Computed values

* cubic potassium hexabromostannate(IV) (Fm$\bar{3}$m): PET-MAD-S 1.6 (machine-learned potential) cell volume (36 atoms) 1190 Å³